Task: estimate the derived from displacements and Berry phases for the dielectric response (r2SCAN+U) result for TlMnF4 in C2/c, monoclinic.
Answer: ω_min of the polar optical modes 37 cm-1